First-principles data

- B1 Cs1 N2 Rb2 (101) (space group P4_2/mnm, tetragonal): r2SCAN+rVV10 surface ionization energy 1.1 eV
- S1 Se1 W1, 2D sheet, -0.8% biaxial strain in its plane: GGA-PBEsol (remark: doubtful) ionization energy 5.8 eV
- ZnSe (zinc selenide), (110)-cut slab, about 8 Å thick, with Te for the outermost Se: RPBE ionization energy 4.9 eV
- Hf1 S5 Se1 Sn2 (space group Cm, monoclinic), 2D sheet, 2 layers: PBE+D3(BJ) (remark: doubtful) surface ionization energy 6.1 eV